Simulation summary

| Compound | Symmetry | System | Theory | Calculated band gap [eV] |
|---|---|---|---|---|
| Pd<sub>3</sub>Pt<sub>4</sub>Sb | I4/mmm | (100) surface plane, 7.9 Å thin film | HSE06 hybrid DFT | 0.00 |
| Na2CdSnS4 | I-4 | +3.38% shear strain between [110] and [001] | HISS | 3.48 |
| Ga<sub>3</sub>Zn<sub>2</sub>Sc<sub>3</sub> | Cmcm | - | r2SCAN meta-GGA | 0.00 |
| U<sub>2</sub>AcK<sub>3</sub>O<sub>9</sub> | P-3m1 | - | HSE06 hybrid DFT | 3.72 |